First-principles data

Q: What does WC give for a neutral missing Al atom in La₂FeAlO₆ (No. 87) (40-site supercell) (remark: not the ground state)?
A: The net spin moment of the cell is 15 μB and the largest spin moment on one atom is 3.090 μB.

Task: estimate the HISS result for orthorhombic beryllium silicon nitride (remark: without LO-TO splitting).
Answer: top optical phonon 995 cm⁻¹

Task: estimate the r2SCAN result for Y₂ZnTiO₆ (No. 146) (remark: without LO-TO splitting).
Answer: top optical phonon 691 cm⁻¹

Task: estimate the MN12-SX result for ZrMoSe₃Te (No. 156).
Answer: calculated band gap 0.0 eV

Q: What does PBEsol give for AgInSn (No. 46)?
A: The bulk modulus is 67 GPa.

Q: What does r²SCAN+U give for CuFe₂(PO₄)₃ (No. 15)?
A: The mean Bader basin volume (Cu) is 10.5 Å³, the mean Bader basin volume (Fe) is 7.3 Å³, the mean Bader basin volume (P) is 2.8 Å³ and the mean Bader basin volume (O) is 15.0 Å³.

Task: estimate the HSE06 result for IrSn (No. 166).
Answer: energy of formation 0.0 eV per atom

Q: What does HSE06 give for Ag₃SiF₈ (No. 21)?
A: The sizes of the largest moments within atomic spheres (Ag) is 0.22 μB and the sizes of the largest moments within atomic spheres (F) is 0.14 μB.

Task: estimate the r2SCAN result for LaRh₃B₂ (No. 191).
Answer: shear modulus 96.7 GPa, Young's modulus 252 GPa, Poisson ratio 0.30, density 9.52 g/cm³, hydrostatic bulk modulus 209 GPa and universal anisotropy index 0.63

Task: estimate the PET-OMAD-S (machine-learned potential) result for In₃BP₃Sb (No. 156) (keeping the Ga₃BP₃Sb lattice).
Answer: lowest optical phonon at the zone centre (negative if imaginary) -52.87 cm⁻¹

Task: estimate the r2SCAN result for NiAuZn (No. 8).
Answer: energy of formation -0.1 eV per atom

Q: What does RPBE give for Nd₄InSbS₉ (No. 96)?
A: The energy of formation is -1.5 eV per atom.

Task: estimate the r2SCAN result for TbAgSn (No. 186).
Answer: electrons per atom (filled shells, Tb 5d) 2.2, band centre from the Fermi level (filled shells, Tb 5d) -2.56 eV, electrons per atom (filled shells, Ag 4d) 9.7, band centre from the Fermi level (filled shells, Ag 4d) -5.57 eV, electrons per atom (filled shells, Sn 5s) 1.4 and band centre from the Fermi level (filled shells, Sn 5s) -7.97 eV

Q: What does r²SCAN+rVV10 with HSE06 band edges give for Al on the Zn site in wurtzite zinc telluride (No. 186)?
A: The zero phonon line (hole capture at charge -1) is 1.79 eV, the relaxation energy (hole capture at charge -1) is 0.53 eV, the emission peak if radiative (hole capture at charge -1) is 1.26 eV and the emission width at 300 K (hole capture at charge -1) is 0.39 eV.

Q: What does r2SCAN give for SrHfTeO₆ (No. 163)?
A: The distance to the next valence band is 0.00 eV.

Task: estimate the r²SCAN+rVV10 result for Ca₃Y₃ScSe₈ (No. 166).
Answer: states at the Fermi level per eV per atom of its element (Ca 3d) 0.23, states at the Fermi level per eV per atom of its element (Y 4d) 0.71, states at the Fermi level per eV per atom of its element (Sc 3d) 0.67 and states at the Fermi level per eV per atom of its element (Se 4p) 0.044